HSE06+D3 run on PoBiBr (P3m1), +3% uniaxial strain along [11-20], other dimensions held finished: calculated minimum direct energy gap = 1.195 eV, 50th-percentile optical transition energy = 3.852 eV, ΔE vs. the undeformed cell = 3.897 meV per atom, uniaxial normal stress (compression negative) = 1.412 GPa